Computed values

Crystal & Space group & Case & Functional & Remark & Result \\
\hline
amorphous As22Ge40Te38 & - & - & r2SCAN with HSE06's shift & a learned potential made the glass; this method failed a lab check: Tauc gap, between like materials & calculated band gap energy by the Tauc method 0.501 eV \\
NaCuH3 & P-1 & - & DFT-r2SCAN & - & formation enthalpy -0.09 eV per atom \\
VAu & P4/nmm & - & DFT-r2SCAN & - & formation enthalpy -0.06 eV per atom \\
Ca3RuGa3 & C2/m & - & DFT-r2SCAN & - & unscreened Drude plasma frequency ħω_p 2.54 eV; minimum unscreened ħω_p over polarizations 1.30 eV; first (lowest) plasmon energy 12.74 eV; −Re(ε)/Im(ε) at a wavelength of 633 nm 0.11; percentage of solar radiation absorbed by an opaque slab 45 %; daylight transmittance of a 10 nm film 32 % \\
Mg3Si6P8 & P4332 & arsenic replacing phosphorus (As_P), growth environment most conducive to this defect, lattice site 8c (0.35, 0.35, 0.35) & r2SCAN with HSE06 band edges & - & formation energy at the VBM for charge state 0 0.05 eV; formation energy at the VBM for charge state -2 5.92 eV \\
BaLa2WO7 & P21/c & at 600 kelvin & DFT-r2SCAN & - & lattice thermal conductivity along the a axis 1.4 W/m-K; b-direction phonon thermal conductivity k_ph 1.5 W/m-K; lattice thermal conductivity along [001] 1.5 W/m-K \\
Sr2DyNbO6 & P21/c & europium replacing dysprosium (Eu_Dy), defect formation energy minimized over growth conditions & r2SCAN with HSE06 band edges & - & formation energy at the VBM for charge state +2 -2.19 eV; formation energy at the VBM for charge state +1 -1.35 eV; formation energy at the VBM for charge state 0 -0.05 eV; formation energy at the VBM for charge state -1 3.65 eV \\
substitutional N on the Si site at the Y3Si5(0001)/Si(111) interface & - & 1.3 x 10^14 cm^-2 & DFT-r2SCAN & another sort of site lies lower; a lone dopant may differ; an idealized interface; this method failed its lab check & electron barrier height 0.10 eV; hole Schottky barrier height 0.68 eV \\
Fm-3m Mg2Si(110) on I-42d ZnSiAs2(110) & - & - & r2SCAN+rVV10 & - & interface separation energy 1.29 J/m^2; closest atomic contact across the interface 2.44 Å; interface dipole Δ -0.73 eV \\
brownmillerite Sr2In2O5 & - & chlorine replacing oxygen (Cl_O), growth environment most conducive to this defect, lattice site 8c (0.14, 0.08, 0.44) & r2SCAN with HSE06 band edges & further charges may be stable & formation energy at the VBM for charge state -1 3.89 eV \\
FeBi2 & I4/mcm & - & DFT-r2SCAN & - & mean net atomic charge of Fe from Bader analysis 0.20 e; mean net atomic charge of Bi from Bader analysis -0.10 e \\
Ti4Ru7Ge6 & Im-3m & - & DFT-r2SCAN & - & spectral reflectance R(λ) at 450 nm 57 %; spectral reflectance R(λ) at 550 nm 57 %; spectral reflectance R(λ) at 633 nm 58 %; spectral reflectance R(λ) at 650 nm 59 % \\
Co2PtCu4 & Imm2 & on the lattice of Co2PtNi4 & DFT-PBEsol & - & DOS within ~0.2 eV of E_F 0.887 states/eV per atom; near-E_F spin polarization -58.66 %; largest single-site spin moment (m_max) 1.547 Bohr magnetons \\
Cd3Hg3S2Se4 & P3m1 & - & DFT-r2SCAN & - & lowest ω_opt(Γ) (< 0 if imaginary) 17.22 cm^-1; average κ_L at room temperature 0.784 W/m-K; phonon thermal conductivity κ_ph in the plane normal to c at room temperature 0.961 W/m-K; Tr(κ_L)/3 at room temperature with zero isotopic mass variance 0.791 W/m-K \\
CoRuAsO6 & P-31c & - & r2SCAN+U & - & n(As 4p) per atom summed over filled states 1.1; VBM-referenced center of mass of the occupied As 4p partial DOS -6.36 eV; n(O 2p) per atom summed over filled states 4.9; VBM-referenced center of mass of the occupied O 2p partial DOS -3.67 eV \\
NaSbBr2Cl4 & P42/m & - & r2SCAN+rVV10 & - & energy above the hull (EAH) 0.0 meV per atom; E_coh 2.63 eV per atom; calculated density 3.37 g/cc; formation energy E_f calculated with spin–orbit coupling (SOC) -1.105 eV per atom \\
Ba2NF(10-14) (R-3m) covered by InGaAs2(100) (P-4m2) [zincblende (110)] & - & - & r2SCAN+rVV10 with HSE06 band edges & - & valence band offset E_v(film) − E_v(substrate) 0.46 eV; conduction band offset E_c(film) − E_c(substrate) -0.82 eV \\
CaY3Zr2N6 & C2/m & (100) slab, 7.1 Å slab & DFT-HSE06 & - & DOS within ~0.2 eV of E_F 0.146 states/eV per atom \\
Sn6SbTe3Se2 & C2/m & - & r2SCAN+rVV10 & - & DOS(E_F) (with SOC) 0.34 per eV per atom \\
C2H6K3O8P & P-1 & - & DFT-HSE06 & - & calculated E_gap 6.66 eV \\
Cd2SnGeAs4 & I-4 & - & r2SCAN+rVV10 & - & C11 86.5 GPa; C12 47.8 GPa; C13 49.4 GPa; C33 79.8 GPa; C44 38.1 GPa; C66 36.2 GPa \\
Ga5P4Sb & I-4m2 & - & AM05 & - & calculated minimum direct band gap 0.744 eV \\
Bi14O16(SeO4)5 & C2 & hydrogen at an interstitial site (H_i) & DFT-HSE06 & - & (+/−) transition level above the valence band 2.24 eV; (+/−) transition level below the conduction band 1.61 eV \\
Sc5Pd4Si6 & C2/m & - & mBEEF & - & DOS within ~0.4 eV of E_F 0.294 states/eV per atom \\
GePb4C4Sn & I-4 & - & DFT-r2SCAN & - & bulk modulus B_0 84 GPa \\
Na3CoO(CO3)2 & P-1 & - & DFT-HSE06 & the magnetic order is undecided & magnetization M 0.00 Bohr magnetons per atom \\
Sr3Pd2Ga9 & Immm & - & DFT-r2SCAN & - & hyperbolic window width 0.00 eV; mean ε2 over 800–2500 nm (interband only, no Drude term) 44 \\
Ac3AlVS7 & P63 & - & r2SCAN + spin-orbit coupling & - & magnetic anisotropy energy density -0.071 MJ/m³; E_MCA -0.13 meV per magnetic atom \\
Bi2O(SO4)2 & P-1 & neutral vacant oxygen site (Va_O), under O-rich conditions, 2i site with fractional coordinates 0.11, 0.89, 0.07 & DFT-r2SCAN & - & E_form 2.49 eV \\
CrIrPd2 & P4/mmm & - & DFT-r2SCAN & - & imaginary part of the dielectric constant due to interband transitions at 0.5 eV 135; imaginary part of the dielectric constant due to interband transitions at 0.75 eV 79; imaginary part of the dielectric constant due to interband transitions at 1 eV 53; imaginary part of the dielectric constant due to interband transitions at 1.25 eV 38; imaginary part of the dielectric constant due to interband transitions at 1.5 eV 29; imaginary part of the dielectric constant due to interband transitions at 2 eV 18 \\
RhAu2Zn4 & I4/mmm & - & DFT-r2SCAN & - & elastic shear modulus 21.9 GPa; E 61.8 GPa; Poisson's ratio 0.41; calculated density 11.2 g/cc; bulk modulus 120 GPa; elastic anisotropy (universal index) 5.8 \\
NaBa3TaS6 & R-3c & - & r2SCAN+rVV10 & - & unsigned quadrupole coupling constant (QCC) of Ba 42.1 MHz; highest ν_NQR(Ba) 22.0 MHz; V_zz(Ta) -1.51 ×10²¹ V/m²; Ta quadrupolar asymmetry parameter η_Q 0.00; unsigned quadrupole coupling constant (QCC) of Ta 116 MHz; highest ν_NQR(Ta) 24.8 MHz \\